Compound; Symmetry; Theory; Remark; Total magnetic moment [μB per formula unit]
FeNi; I41/amd, no. 141; r²SCAN; -; 3.7
Ge9N8Se2S4; Pma2, no. 28; r²SCAN; -; 0.00
BaZrTe3; Pnma; r²SCAN; -; 0.00
CoCu3; Cmmm, no. 65; LDA; another spin order may be lower; 1.20
Cu5Si2S; P-1; r²SCAN; -; 0.00
YZnAsO; P4/nmm, no. 129; r2SCAN+rVV10; -; 0.00
NbBr4; Cc, no. 9; r2SCAN+D4; -; 0.00
tetragonal ZnP2; -; r2SCAN+rVV10; -; 0.00
Mn4Co4NiSn; R3m, no. 160; GGA-PBE; -; 18.0
Gd4N2S3; C2/m, no. 12; r²SCAN; -; 0.00
TlSc3O5; Cmcm; r²SCAN; -; 0.00
Cd3PI3; Pm, no. 6; r2SCAN+rVV10; -; 0.00
PuTe2; P4/nmm, no. 129; BEEF-vdW; -; 5.15
HfTaTc2; Fm-3m, no. 225; r²SCAN; -; 0.00
LaCo2Al; P63/mmc, no. 194; r²SCAN; -; 3.01
LaThCo4; R3m, no. 160; r²SCAN; -; 0.00
CsK2SnTe3; P21/c; r2SCAN+rVV10; -; 0.00
Mn40Fe15Be; P1, no. 1; r²SCAN; -; 0.00
NiPdO2; R-3m, no. 166; r²SCAN; the magnetic order is undecided; 1.0
TaRhGe; Pnma, no. 62; r2SCAN+D4; -; 0.00
Heusler Pd2TiSn; Fm-3m; HSEsol; -; 0.00
LiYCuAl; F-43m, no. 216; r²SCAN; -; 0.00
LaRh3B2; P6/mmm; GGA-PBEsol; -; 0.00
Fe8O9; P1; HSE; -; 0.00